- Ba3FeRhO6 [R-3c]: r2SCAN+U n-type DOS effective mass 14 mₑ, CB effective density of states at 300 K 1.3e+21 cm^-3, energy separation to the next conduction band of the same spin 0.00 eV, hole effective mass 8.0 mₑ, hole DOS mass mdh 14 mₑ, effective density of states for holes at T = 300 K 1.3e+21 cm^-3
- Tl4RbCl5 [Immm, No. 71]: r2SCAN+rVV10 n-type DOS effective mass 1.1 mₑ, CB effective density of states at 300 K 2.9e+19 cm^-3, gap to the next-higher conduction band 0.19 eV, hole effective mass 0.82 mₑ, hole DOS mass mdh 1.8 mₑ, effective density of states for holes at T = 300 K 5.9e+19 cm^-3
- SrCa8As6 [R-3]: r2SCAN+rVV10 n-type DOS effective mass 1.9 mₑ, CB effective density of states at 300 K 6.8e+19 cm^-3, gap to the next-higher conduction band 0.03 eV, hole effective mass 0.69 mₑ, hole DOS mass mdh 1.1 mₑ, effective density of states for holes at T = 300 K 3.1e+19 cm^-3
- BaCaMo2O8 [I-4m2]: DFT-r2SCAN n-type DOS effective mass 1.2 mₑ, CB effective density of states at 300 K 3.4e+19 cm^-3, gap to the next-higher conduction band 0.46 eV, hole effective mass 3.1 mₑ, hole DOS mass mdh 12 mₑ, effective density of states for holes at T = 300 K 1.1e+21 cm^-3